Computed values

[r²SCAN] monoclinic barium silver fluoride BaAgF₄ (C2/c, monoclinic): field gradient Vzz (Ag) = -6.71 ×10²¹ V/m², field gradient's asymmetry (Ag) = 0.14, field gradient Vzz (Ba) = 5.56 ×10²¹ V/m², field gradient's asymmetry (Ba) = 0.43, quadrupole coupling size (Ba) = 31.7 MHz, highest NQR line (Ba) = 16.3 MHz
[r²SCAN] hexagonal europium platinum boride EuPt₄B (P6/mmm, hexagonal): log moment slope with log volume = 0.04
[r2SCAN+rVV10 with HSE06 band edges] β-GaSe (P63/mmc), S on Se's site, in the growth that favours it most: formation energy with Fermi level at valence band top (charge 0) = 0.05 eV, formation energy with Fermi level at valence band top (charge -2) = 4.39 eV
[r²SCAN] hexagonal scandium bismuth telluride Sc₁₀Bi₃Te₃ (P-62m, hexagonal): states at Fermi level with spin-orbit coupling = 0.50 per eV per atom
[r²SCAN] (20-1) monoclinic Nd-Rh-In compound Nd₂Rh₄In₃ surface (C2/m, monoclinic): surface energy = 1.05 J/m²
[r2SCAN0] Sr2Ge3O8 (P21/c): computed least direct gap = 6.11 eV, density = 4.42 g/cm³, energy above competing phases = 35 meV/atom
[r²SCAN] monoclinic Pd₂Ni₂Ti₂HfAs₄ (Pm, monoclinic): field gradient Vzz (Hf) = 9.64 ×10²¹ V/m², field gradient's asymmetry (Hf) = 0.67, quadrupole coupling size (Hf) = 785 MHz, highest NQR line (Hf) = 160 MHz
[r²SCAN] (11-21) hexagonal Zr-Co-Cu-Al compound Zr₃Co₂CuAl₃ surface (P-62m, hexagonal), top layer CuAl, then Zr: work function = 4.38 eV